With DFT-r2SCAN, we obtain for CoRuCuAl₂ (P4mm, no. 99) (superlattice period 1 + 1) a near-Fermi-level density of states (DOS, window half-width ≈ 0.4 eV) of 0.704 states/eV per atom.
With DFT-HSE06, we obtain for the V(Sn)⁰ defect in BaAlSnH (P3m1, no. 156) (36-atom cell, chemical potentials of the pure elements) (remark: doubtful: it includes the strain energy of another functional's geometry) a defect formation energy of 3.1 eV.